Calculated properties

We ran r2SCAN and r2SCAN+rVV10 on Se2O2F2 in C2 (remark: signs depend on the cell's orientation) and found that its Pockels coefficient (r41) is -2.49 pm/V and its Pockels coefficient (r43) is 1.01 pm/V.
When Ca2Au3Zn6 in P-62m is calculated with r²SCAN, the shear modulus is 19.5 GPa, the Young's modulus is 53.4 GPa, the Poisson ratio is 0.37, the density is 8.34 g/cm³, the hydrostatic bulk modulus is 69.2 GPa and the universal anisotropy index is 0.13.
When Au4In2SnBi in Fmmm is calculated with r²SCAN, the states at the Fermi level is 0.38 per eV per atom.
When free carriers (electrons) in praseodymium borate in Pnma is calculated with HSE, the Seebeck coefficient at 600 K (doping 1e+18 per cm³) is -733 μV/K, the Seebeck coefficient at 600 K (doping 1e+19 per cm³) is -534 μV/K, the Seebeck coefficient at 600 K (doping 1e+20 per cm³) is -337 μV/K and the Seebeck coefficient at 600 K (doping 1e+21 per cm³) is -149 μV/K.
We ran r²SCAN on the (10-10) surface of Ta2AgAl3 in P63/mmc (4.5 Å film) and found that its work function is 4.4 eV.
When manganese selenide in P-3m1 is calculated with LDA+U, the magnetic moment is 0.0 μB/atom.
We ran HSE on nickel at the platinum position in PtOF2 in Pca21 (remark: further charges may be stable) and found that its transition level above valence band (-1/-2) is 2.14 eV and its transition level below conduction band (-1/-2) is 0.27 eV.
We ran r2SCAN+U+rVV10 on SrCa2MnCl8 in P2/m and found that its magnetisation is 0.18 T.
We ran a dielectric-dependent hybrid+SOC on the β-Ga2O3–β-(AlxGa1−x)2O3 (x = 0.625) heterointerface on a (001) β-Al0.25Ga1.75O3 substrate (remark: this method failed a lab check: barrier for holes) and found that its hole barrier from the first layer into the second is 0.194 eV.
When copper germanide in Imm2 is calculated with r²SCAN, the interband ε2 (0.5 eV) is 24, the interband ε2 (0.75 eV) is 35, the interband ε2 (1 eV) is 43, the interband ε2 (1.25 eV) is 32, the interband ε2 (1.5 eV) is 27 and the interband ε2 (2 eV) is 22.
We ran r2SCAN+rVV10 on the Co(C4H6N8)(N3)2(01-1) surface in P-1 (terminated by HN3 over CHN3, from the bulk band edges) and found that its surface electron affinity is 3.7 eV.
We ran r2SCAN+U+rVV10 on Cs3KMn2Br9 in P-3m1 and found that its field gradient Vzz (K) is -0.88 ×10²¹ V/m², its field gradient's asymmetry (K) is 0.00, its quadrupole coupling size (K) is 1.29 MHz, its highest NQR line (K) is 0.643 MHz, its field gradient Vzz (Mn) is 0.68 ×10²¹ V/m² and its field gradient's asymmetry (Mn) is 0.00.